Simulation summary

SevenNet-l3i5 (machine-learned potential) gives GaVS4 (space group Cmmm) (remark: doubtful: it relaxed to a cell whose proportions differ from the given one's by over 8%) a conventional cell volume of 242.5 Å³, a number of formula units Z of 2 and a volume per atom of 20.21 Å³. r2SCAN meta-GGA predicts that Zr5Co4Zn (space group No. 123) has a volume of the conventional unit cell of 169.2 Å³ and a number of atoms in the cell of 10. r2SCAN+U predicts that Co2VO5 (space group No. 12) has a unit cell volume (Z = 4) of 415.7 Å³. optB88-vdW predicts that HfSe3 (space group P21/m) has a unit cell volume (Z = 2) of 193.1 Å³. rigid-ion Morse (force field) gives BST50 (space group No. 160) (remark: doubtful) a unit cell volume (hexagonal axes) of 373.9 Å³, a number of atoms in the cell of 30 and a volume per atom of 12.46 Å³. EAM (force field) gives γ′-Cu3Al (remark: doubtful: it relaxed to a cell whose proportions differ from the given one's by over 8%) a unit-cell volume of 105.6 Å³, a number of atoms in the cell of 8 and a volume per atom of 13.20 Å³. r2SCAN+rVV10 gives KSn2Br5 (space group No. 140) a volume of the unit cell of 984.3 Å³ and a number of formula units Z of 4. vdW-DF3-opt2 predicts that Sc3RuAg2 (space group No. 123) has a cell volume V of 110.3 Å³, a number of atoms in the cell of 6 and a volume per atom of 18.39 Å³. r2SCAN meta-GGA predicts that BaPd2Al (space group No. 59) has a cell volume (Z = 2) of 191.2 Å³. MACE-MPA-0 (machine-learned potential) gives WMo7N8 (space group No. 10) a volume of the unit cell of 158.9 Å³ and a number of formula units Z of 1. DFT (PBEsol) predicts that Cr4Al11 (space group No. 2) has a cell volume of 215.9 Å³ and a number of atoms in the cell of 15. PET-MAD-S 1.6 (machine-learned potential) gives Ru2Al3 (space group No. 139) a volume of the unit cell of 135.7 Å³, a number of formula units Z of 2 and a volume per atom of 13.57 Å³. r2SCAN meta-GGA gives Ba4SrZn5 (space group P4/mmm) a unit-cell volume of 329.4 Å³ and a number of atoms in the cell of 10. DFT (PBEsol) predicts that Ca4In3 (space group No. 148) has a cell volume (hexagonal axes) of 1198 Å³, a number of atoms in the cell of 42 and a volume per atom of 28.51 Å³. PET-OMat-S (machine-learned potential) predicts that UCuGa (space group No. 194) has a unit-cell volume of 106.2 Å³ and a number of formula units Z of 2. r2SCAN meta-GGA gives Fe5Si3 (space group No. 65) a unit cell volume (Z = 2) of 166.6 Å³. DFT (PBEsol) predicts that SnGeSTe (space group No. 160) has a unit cell volume (hexagonal axes) of 300.7 Å³, a number of atoms in the cell of 12 and a volume per atom of 25.06 Å³. r2SCAN meta-GGA predicts that ThFe2Ga2C (space group No. 123) has a conventional cell volume of 89.52 Å³ and a number of formula units Z of 1. PET-OMat-S (machine-learned potential) predicts that CdSnAsSb (space group No. 8) has a unit cell volume of 263.7 Å³ and a number of atoms in the cell of 8. DFT (PBE) gives nickel (space group No. 225) a volume of the conventional unit cell of 43.60 Å³ and a number of atoms in the cell of 4. r2SCAN+rVV10 predicts that Na4P2S7 (space group No. 5) has a unit cell volume (26 atoms) of 645.1 Å³. r2SCAN meta-GGA predicts that Co4Ni6CuAg (space group No. 139) has a volume of the conventional unit cell of 268.7 Å³, a number of formula units Z of 2 and a volume per atom of 11.20 Å³. HSE06 hybrid DFT gives BaSrPt2Te2 (space group No. 44) a unit cell volume of 665.9 Å³ and a number of formula units Z of 4. DFT-LDA gives 1T-silicon ditelluride (space group No. 164) a volume of the unit cell (3 atoms) of 79.96 Å³ and a volume per atom of 26.65 Å³. r2SCAN meta-GGA predicts that La2Pt8NiPd (space group No. 187) has a volume of the unit cell of 218.3 Å³, a number of formula units Z of 1 and a volume per atom of 18.19 Å³. PET-OMat-S (machine-learned potential) gives CrPt5 (space group No. 123) a volume of the conventional unit cell of 89.62 Å³ and a number of formula units Z of 1. DFT (PBEsol) predicts that AgCuCdSnSeS3 (space group No. 1) has a unit cell volume of 183.5 Å³ and a number of formula units Z of 1. DFT (PBE) gives fcc palladium a conventional cell volume (4 atoms) of 61.20 Å³. r2SCAN+rVV10 gives Na2TiBr6 (space group R-3) a volume of the conventional unit cell (hexagonal axes) of 760.3 Å³ and a number of atoms in the cell of 27. DFT (PBE) predicts that UAu2Be2 (space group No. 69) has a volume of the conventional unit cell of 339.0 Å³ and a number of formula units Z of 4. r2SCAN meta-GGA predicts that RuPt (space group No. 129) has a volume of the unit cell of 57.57 Å³ and a number of formula units Z of 2. r2SCAN meta-GGA predicts that CsSn6 (space group No. 202) has a unit cell volume of 2766 Å³, a number of formula units Z of 8 and a volume per atom of 49.39 Å³.